crystal & symmetry & functional & result \\
\hline
orthorhombic Ti2GeSi3 & C222_1 & r²SCAN & average Bader volume per Ti atom 9.9 Å^3; average Bader volume per Ge atom 17.0 Å^3; average Bader volume per Si atom 16.6 Å^3 \\
orthorhombic YTe2 & Immm & r²SCAN+rVV10 & average Bader volume per Y atom 16.2 Å^3; average Bader volume per Te atom 37.5 Å^3 \\
cubic IrRhNb6 & Pm-3 & r²SCAN & average Bader volume per Nb atom 15.2 Å^3; average Bader volume per Rh atom 21.4 Å^3; average Bader volume per Ir atom 23.9 Å^3 \\
triclinic C13H11ClN2O2 & P-1 & r²SCAN+rVV10 & average Bader volume per C atom 10.3 Å^3; average Bader volume per H atom 5.7 Å^3; average Bader volume per O atom 16.9 Å^3; average Bader volume per N atom 10.3 Å^3; average Bader volume per Cl atom 35.9 Å^3 \\
orthorhombic InKFr2Sb2 & Ibam & r²SCAN+rVV10 & average Bader volume per Fr atom 49.4 Å^3; average Bader volume per K atom 22.4 Å^3; average Bader volume per In atom 26.0 Å^3; average Bader volume per Sb atom 54.4 Å^3 \\
triclinic CoCdP2O7 & P1 & r²SCAN+U & average Bader volume per Cd atom 14.4 Å^3; average Bader volume per Co atom 9.7 Å^3; average Bader volume per P atom 2.8 Å^3; average Bader volume per O atom 13.9 Å^3 \\
SrLaPt & Pmmn & r²SCAN+rVV10 & average Bader volume per Sr atom 33.4 Å^3; average Bader volume per La atom 31.6 Å^3; average Bader volume per Pt atom 44.7 Å^3 \\
CrMnRh6 & P-6m2 & r²SCAN & average Bader volume per Cr atom 9.6 Å^3; average Bader volume per Mn atom 9.7 Å^3; average Bader volume per Rh atom 14.9 Å^3 \\
YSc3Ag2 & Pmc21 & r²SCAN & average Bader volume per Y atom 18.6 Å^3; average Bader volume per Sc atom 14.4 Å^3; average Bader volume per Ag atom 38.6 Å^3 \\
BaLaAg5Al5 & Pmmm & r²SCAN & average Bader volume per Ba atom 25.1 Å^3; average Bader volume per La atom 23.2 Å^3; average Bader volume per Ag atom 23.0 Å^3; average Bader volume per Al atom 17.3 Å^3 \\
La3Pd5Ge & Imma & r²SCAN & average Bader volume per La atom 21.4 Å^3; average Bader volume per Pd atom 22.4 Å^3; average Bader volume per Ge atom 16.2 Å^3 \\
tetragonal Pd2RhZr & P4/mmm & r²SCAN & average Bader volume per Zr atom 12.3 Å^3; average Bader volume per Rh atom 17.2 Å^3; average Bader volume per Pd atom 16.7 Å^3 \\
hexagonal CuBaSb & P-6m2 & r²SCAN+rVV10 & average Bader volume per Ba atom 28.2 Å^3; average Bader volume per Cu atom 21.0 Å^3; average Bader volume per Sb atom 36.8 Å^3 \\
Sc4Rh2Ag & R-3m & r²SCAN & average Bader volume per Sc atom 12.1 Å^3; average Bader volume per Rh atom 32.3 Å^3; average Bader volume per Ag atom 22.8 Å^3 \\
TiFe3Ni12 & P4/mmm & r²SCAN & average Bader volume per Ti atom 8.8 Å^3; average Bader volume per Fe atom 10.1 Å^3; average Bader volume per Ni atom 11.4 Å^3 \\
tetragonal InCu2Dy2 & P4/mbm & r²SCAN & average Bader volume per Dy atom 17.5 Å^3; average Bader volume per Cu atom 20.2 Å^3; average Bader volume per In atom 28.2 Å^3 \\